Calculated properties

When Ga$_4$Sb$_2$SeSn (I$\bar{4}$2m, No. 121) is calculated with G0W0@r2SCAN, with spin-orbit coupling where it matters, averaged at 300 K, over all directions, the mean G₀W₀ electron effective mass is 0.048 m₀.